Calculated properties

formula	space group	system	theory	remark	result
(10-10)-oriented Mg$_{4}$IrPdSi$_{2}$ surface	P-6m2	terminated by half a layer of Si over Mg$_{2}$Ir and, on the other side, terminated by half a layer of Si over Mg$_{2}$Pd	DFT (r2SCAN)	-	average surface energy of the two slab faces 1.38 J m⁻²; average isotropic surface stress (positive = tensile) 1.9 N/m
Ca2RhCuGa	Imm2	(011) surface, ending in Ca over Cu	DFT (r2SCAN)	-	electron work function 2.9 eV
Sb(0001) on TiSi(001) (FeB structure)	-	-	r2SCAN+rVV10	-	W$_{sep}$ 0.94 J m⁻²; work of adhesion (capped at twice the metal surface energy) 0.60 J m⁻²; Young–Dupré contact angle 0 degrees; film–substrate separation 2.28 Å
LiMnPuO$_{6}$	P-31c	-	r2SCAN+U	-	ΔE$_{hull}$ 206 meV/atom; density 6.38 g/cc
TiHgSe$_{2}$	R3m	-	HLE17	-	N(E) within ~0.2 eV of E$_{F}$ 0.330 states/eV per atom; average Fermi velocity 2.970 10⁵ m/s
CaPt$_{5}$	P6/mmm	-	DFT (r2SCAN)	-	relative change in cell parameter a (%) for a relative volume change of 1% 0.40; axial strain ε$_{c}$ (%) at a volume strain of 1% 0.21
Ima2 Ba$_{2}$In$_{2}$O$_{5}$(100)/Fm-3m LiBr(100) heterojunction	-	-	r2SCAN+rVV10 with HSE06 band edges	-	VBM of Ba$_{2}$In$_{2}$O$_{5}$ relative to LiBr 1.74 eV; CBM of Ba$_{2}$In$_{2}$O$_{5}$ relative to LiBr -2.22 eV
MgS	F-43m	-	GW (G0W0@r2SCAN)	-	calculated energy band gap 5.5 eV
RuNi3	I4/mmm	-	hybrid DFT (HSE06)	doubtful: the cells may be in different spin or electronic states, so their differences needn't come from the stated change	volume 11 A^3/atom
ordered K$_{1.5}$Li$_{0.5}$HfS$_{3}$	C2/m	-	DFT (r2SCAN)	-	magnitude of e²qQ/h at the Hf site 118 MHz; highest zero-field quadrupole resonance frequency of the Hf nuclei 25.2 MHz
SnV$_{4}$O$_{12}$	C2	p-type conduction	HSE06+SOC	The holes are so heavy that they may hop rather than move in bands, which the calculation assumes	Seebeck coefficient (1e+18 cm⁻³ doping, 300 K) 723 μV/K; Seebeck coefficient (1e+19 cm⁻³ doping, 300 K) 524 μV/K; Seebeck coefficient (1e+20 cm⁻³ doping, 300 K) 328 μV/K; Seebeck coefficient (1e+21 cm⁻³ doping, 300 K) 142 μV/K
Ta$_{2}$O$_{5}$-BaO glass (49.6 mol% BaO, balance Ta$_{2}$O$_{5}$)	-	-	r2SCAN+rVV10	a learned potential made the glass	harmonic specific heat at 100 K 0.143 kJ/(kg K); harmonic specific heat at 150 K 0.196 kJ/(kg K); harmonic specific heat at 200 K 0.236 kJ/(kg K); harmonic specific heat at 250 K 0.266 kJ/(kg K); harmonic specific heat at 300 K 0.289 kJ/(kg K); harmonic specific heat at 400 K 0.319 kJ/(kg K)
KFeAsF6	C2	-	r2SCAN+U	-	Θ$_{CW}$ -0.43 K
Rb$_{2}$NiF$_{5}$	P4/mmm	spins ferromagnetic	hybrid DFT (HSE06)	-	maximum site-projected spin moment 0.927 Bohr magnetons
CaSc2Cu3	P4/mmm	-	DFT (r2SCAN)	-	calcium electric field gradient (V$_{zz}$) -2.40 ×10²¹ V/m²; quadrupole asymmetry parameter for calcium 0.00; magnitude of e²qQ/h at the Ca site 2.36 MHz; highest zero-field quadrupole resonance frequency of the Ca nuclei 0.507 MHz; scandium electric field gradient (V$_{zz}$) 1.43 ×10²¹ V/m²; quadrupole asymmetry parameter for scandium 0.00
SrSb$_{2}$S$_{4}$	Cmcm	-	r2SCAN+rVV10	-	effective hole mass parallel to a 0.29 m₀; hole effective mass along c 0.39 m₀; effective hole mass parallel to b 0.52 m₀